Calculated properties

DFT-r2SCAN run on PdCo2Se4 (#12) finished: unit cell volume (Z = 2) = 248.1 Å³, volume per atom = 17.72 Å³
HSE06+D3 run on PbCdRb2 (#63) finished: unit cell volume = 633.9 Å³, number of formula units Z = 4, volume per atom = 39.62 Å³